Simulation summary

Calculations on β-gallia-structured Ga2O3(100) with a Ti(0001) overlayer with r2SCAN+rVV10 with HSE06 band edges (remark: the interface didn't stay intact) yield an n-type barrier height of 0.33 eV.
With r2SCAN+rVV10, we obtain for monoclinic Na3CrV2Te6 in C2/m, no. 12 a density of states at the Fermi energy of 0.31 per eV per atom.